PBEsol run on Nb2AgCo3 intermetallic [R-3m, #166] finished: unit cell volume (hexagonal axes, Z = 3) = 241.0 Å³
r2SCAN+rVV10 run on lithium beryllium gallium selenide (LiBe2GaSe4) [I-42m, #121] finished: conventional cell volume = 313.4 Å³, number of formula units Z = 2
r2SCAN run on TaNbMo2C2N2 [Pmm2] finished: unit cell volume = 84.80 Å³, number of formula units Z = 1
r2SCAN run on CsNaPd4Si4 [Amm2] finished: unit-cell volume (20 atoms) = 430.6 Å³
r2SCAN+rVV10 run on Cd2 Pb3 S3 Se2 [Imm2, #44] finished: unit cell volume (20 atoms) = 643.8 Å³, volume per atom = 32.19 Å³
LDA run on Zn5S3Te2 [I-4m2] finished: unit cell volume = 438.1 Å³, number of formula units Z = 2
PBEsol run on As3 In4 Sb1 [Cm, #8] finished: volume of the unit cell (16 atoms) = 476.6 Å³
PBEsol run on barium strontium titanium oxide (Ba2SrTi3O9) [Cmmm, #65] finished: cell volume V (30 atoms) = 368.1 Å³
r2SCAN+D4 run on F2 O11 Se6 [C2, #5] finished: volume of the unit cell (Z = 2) = 551.0 Å³, volume per atom = 14.50 Å³
PET-OMAD-S (machine-learned potential) run on TiTaNbAl9 [Cm] finished: conventional cell volume (Z = 2) = 374.5 Å³
r2SCAN run on sodium lithium magnesium germanide (NaLiMgGe) [F-43m, #216] finished: cell volume V = 295.4 Å³, number of formula units Z = 4
r2SCAN+rVV10 run on barium tantalum sulfide (BaTa2S4) [Pbcm, #57] finished: unit-cell volume = 612.1 Å³, number of formula units Z = 4, volume per atom = 21.86 Å³